Simulation summary

Q: What does PBEsol+DMFT give for Ta2Cr3C2N3 (P3m1) (-0.75% biaxial strain in the (0001) plane)?
A: The electronic heat capacity coefficient γ is 7.95 mJ/(mol K²).

Task: estimate the r2SCAN result for SrScCu2 (No. 123).
Answer: energy above hull 120 meV/atom, cohesive energy 3.47 eV/atom, states at Fermi level 0.91 per eV per atom, unenhanced Sommerfeld coefficient 8.60 mJ/(mol K²) and density 5.09 g/cm³

Task: estimate the r2SCAN result for Hf6Si2B (P-62m).
Answer: energy above hull 58 meV/atom, cohesive energy 6.61 eV/atom, states at Fermi level 0.44 per eV per atom, unenhanced Sommerfeld coefficient 9.36 mJ/(mol K²), density 11.77 g/cm³ and formation energy with spin-orbit coupling -0.649 eV/atom

Q: What does r2SCAN give for Y7In3C2 (No. 65)?
A: The energy above hull is 44 meV/atom, the cohesive energy is 4.91 eV/atom, the states at Fermi level is 0.60 per eV per atom, the unenhanced Sommerfeld coefficient is 17.0 mJ/(mol K²) and the density is 5.65 g/cm³.

Task: estimate the r2SCAN+rVV10 result for RbMgScCl6 (No. 163).
Answer: vibrational entropy (50 K) 53.1 J/(mol K), vibrational entropy (100 K) 127.8 J/(mol K), vibrational entropy (200 K) 245.7 J/(mol K), vibrational entropy (298 K) 326.7 J/(mol K), vibrational entropy (600 K) 477.9 J/(mol K) and vibrational entropy (1000 K) 591.3 J/(mol K)

Q: What does r2SCAN give for Y2Fe2Si2B (No. 12)?
A: The energy above hull is 46 meV/atom, the cohesive energy is 5.30 eV/atom, the states at Fermi level is 0.34 per eV per atom, the unenhanced Sommerfeld coefficient is 5.60 mJ/(mol K²) and the density is 5.28 g/cm³.

Task: estimate the r2SCAN result for Zr13Zn2 (No. 2).
Answer: energy above hull 47 meV/atom, cohesive energy 5.17 eV/atom, states at Fermi level 0.84 per eV per atom, unenhanced Sommerfeld coefficient 29.6 mJ/(mol K²) and density 6.61 g/cm³

Q: What does r2SCAN give for RuIr6Cu (No. 123)?
A: The energy above hull is 70 meV/atom, the cohesive energy is 6.58 eV/atom, the states at Fermi level is 1.05 per eV per atom, the unenhanced Sommerfeld coefficient is 19.84 mJ/(mol K²), the density is 19.73 g/cm³ and the formation energy with spin-orbit coupling is 0.029 eV/atom.

Task: estimate the PBEsol+DMFT result for MnCo5P (No. 123).
Answer: electronic heat capacity coefficient γ 50.778 mJ/(mol K²)

Q: What does r2SCAN+rVV10 give for C4H6FN3Zn (No. 122)?
A: The vibrational entropy (50 K) is 16 J/(mol K), the vibrational entropy (100 K) is 51 J/(mol K), the vibrational entropy (200 K) is 117 J/(mol K), the vibrational entropy (298 K) is 174 J/(mol K), the vibrational entropy (600 K) is 312 J/(mol K) and the vibrational entropy (1000 K) is 450 J/(mol K).

Task: estimate the r2SCAN result for B2 NiAl (No. 221).
Answer: mean linear thermal expansion coefficient at 300 K 11.06 10⁻⁶/K, mean Grüneisen parameter at 300 K 1.860, heat capacity at constant pressure at 300 K 45.56 J/(mol K) and entropy at 298.15 K 49.74 J/(mol K)
In the lab, it shows a linear thermal expansion coefficient of 15.1 10⁻⁶/K (B2 (CsCl type)), a heat capacity of 10.984 cal/(mol K) (298 K) and a standard entropy of 54.1 J/(mol K) (cubic, 298 K).

Task: estimate the PET-MAD, harmonic, on a structure that the potential relaxed and DFT didn't result for Hg3BeS4 (No. 31).
Answer: ratio of the lowest phonon gap's upper edge to its lower (1 if there is no gap) by a learned potential 1.49, zero-point energy by a learned potential 38.0 meV per atom and vibrational entropy at 298 K by a learned potential 295.2 J/(mol K)